Calculated properties

RbKPdBr4 (rubidium potassium palladium bromide) in Pmmm, sheared by +1.12% between the [001] and [100] axes; HSE06; calculated min. direct gap: 2.637 eV